r2SCAN+U predicts that GaUBr5 (C2/c, no. 15) has a principal component of the electric field gradient at the gallium site of 1.92 ×10²¹ V/m², an EFG asymmetry (Ga) of 0.08, an absolute value of eQV_zz/h at the gallium nucleus of 7.93 MHz and a highest ν_NQR(Ga) of 3.97 MHz. r2SCAN+rVV10 predicts that PdPS4 (P-1, no. 2) has a principal component of the electric field gradient at the phosphorus site of -1.47 ×10²¹ V/m² and an EFG asymmetry (P) of 0.36. r2SCAN+U predicts that Sr4MnRuO8 (P4/mmm) has a principal component of the electric field gradient at the manganese site of 1.94 ×10²¹ V/m², an EFG asymmetry (Mn) of 0.35, an absolute value of eQV_zz/h at the manganese nucleus of 15.5 MHz, a highest ν_NQR(Mn) of 4.54 MHz, a principal component of the electric field gradient at the ruthenium site of 7.35 ×10²¹ V/m² and an EFG asymmetry (Ru) of 0.69. r2SCAN+U gives V5O4(BO3)2 (P21212, no. 18) a principal component of the electric field gradient at the boron site of 2.86 ×10²¹ V/m², an EFG asymmetry (B) of 0.10, an absolute value of eQV_zz/h at the boron nucleus of 2.81 MHz and a highest ν_NQR(B) of 1.41 MHz.